DFT results

At the r²SCAN+rVV10 level, ordered Hg0.8Cd0.2Te (space group No. 156) shows a density of 7.42 g/cm^3, a formation energy ΔE_cp relative to the most competing phases of 8 meV/atom and a cohesive energy of 1.91 eV atom⁻¹. At the DFT-r2SCAN level, CsKAuF6 (cesium potassium gold fluoride) (space group No. 8) shows a hull distance of 21 meV/atom, a cohesive energy of 3.19 eV atom⁻¹, a density of 5.07 g/cm^3 and a spin-orbit-corrected formation energy per atom of -2.074 eV atom⁻¹. At the DFT-HSE06 level, Tl2Ag2GeTe4 (space group No. 42) shows a theoretical minimum vertical gap between the valence and conduction bands of 0.91 eV, a theoretical band gap with SOC of 0.57 eV and a theoretical minimum direct band gap with spin-orbit coupling of 0.69 eV. According to DFT-r2SCAN, SrCuZnGa2 (space group I-4m2) has a number of 3d electrons per copper atom in filled states of 9.7, an occupied Cu 3d band centre relative to E_F of -3.02 eV, a number of 3d electrons per zinc atom in filled states of 9.9, an occupied Zn 3d band centre relative to E_F of -7.47 eV, a number of 4s electrons per gallium atom in filled states of 1.4 and an occupied Ga 4s band centre relative to E_F of -6.31 eV. According to DFT-r2SCAN, La6RhPt5 intermetallic (space group No. 12) has a mean atomic volume of 26.7 A^3/atom. At the DFT-r2SCAN level, TiRhGe (titanium rhodium germanide) (space group No. 189) shows a distance between the nearest rhodium and germanium atoms of 2.45 Å and a distance between the nearest titanium and germanium atoms of 2.70 Å. According to DFT-r2SCAN, ZrNb2O5 (zirconium niobium oxide) (space group No. 2) has a mean atomic volume of 12.8 A^3/atom. According to r²SCAN+rVV10, TlInGa2I8 (thallium indium gallium iodide) (space group No. 119) has a number of 4s electrons per gallium atom in filled states of 1.1, a gallium 4s band centre (filled states only, valence band top at zero) of -7.15 eV, a number of 4p electrons per gallium atom in filled states of 1.8, a number of 5p electrons per iodine atom in filled states of 5.2 and an iodine 5p band centre (filled states only, valence band top at zero) of -1.55 eV. At the r²SCAN with HSE06 band edges level, a Mg-on-In substitution in BaIn2O4 (barium indium oxide) (space group No. 11) (Wyckoff site 2e at 0.84, 0.25, 0.89, growth conditions giving the lowest defect formation energy) shows an E_f(q = +1, E_F = E_VBM) of 1.40 eV and an E_f(q = -1, E_F = E_VBM) of 2.39 eV. According to PET-OMat-S (machine-learned potential), Sr4Pd8BiSb3 (space group Fmm2) has a mean atomic volume of 24.4 A^3/atom. According to DFT-r2SCAN, the baddeleyite-type NbON (001) surface (top layer N, then O) has an out-of-plane displacement of outer nitrogen atoms (positive away from the slab centre) of -0.06 Å. At the RPA@r²SCAN level, HfNiGe (hafnium nickel germanide) (space group No. 129) shows an enthalpy of formation of -0.68 eV atom⁻¹.